Hf3NiIr2Zn2Al (Amm2) / r²SCAN / Drude plasma energy ħΩ_p 3.10 eV / v_F,rms 3.48 ×10⁵ m/s / ρ·λ 19.9 ×10⁻¹⁶ Ω m² / minimum plasma energy ħω_p 2.44 eV / highest plasma frequency ω_p in any direction 4.04 eV / best-axis ρλ 13.0 ×10⁻¹⁶ Ω m²
SrCdBi2 (No. 129) / r²SCAN+rVV10 / total magnetic moment per atom 0.00 μB per atom
ScPdAg (No. 63) / r²SCAN / Re(ε) at 633 nm -3.8 / imaginary part of the dielectric constant at a wavelength of 633 nm 15
SrCaCu10 (Pmmm) / r²SCAN / closest Cu–Cu contact distance 2.46 angstrom / minimum calcium–copper bond distance d_min 2.90 angstrom / minimum strontium–copper bond distance d_min 2.99 angstrom
K2Ni(NO3)4 (No. 9) / r²SCAN+U / Pugh's ductility index (B/G) 2.57 / longitudinal speed of sound 3.66 km/s / v_t 1.85 km/s / mean sound velocity v_m 2.08 km/s / Θ_D 257 K / glass limit of κ_lat 0.71 W m⁻¹ K⁻¹
Mg2SnNb2O8 (No. 15) / r²SCAN / electric field gradient V_zz at Mg 1.38 ×10²¹ V/m² / Mg quadrupolar asymmetry parameter η_Q 0.47 / unsigned quadrupole coupling constant (QCC) of Mg 6.66 MHz / highest-frequency Mg NQR line 1.92 MHz / electric field gradient V_zz at Sn -3.36 ×10²¹ V/m² / Sn quadrupolar asymmetry parameter η_Q 0.50
NbRhSi (No. 62), Pt at the Rh position, on 1 of 8 sublattice sites / r²SCAN / ΔE_sub 0.05 eV
Ag12ZnAl6 (No. 148) / r²SCAN / minimum silver–aluminum bond distance d_min 2.77 angstrom / minimum silver–zinc bond distance d_min 2.86 angstrom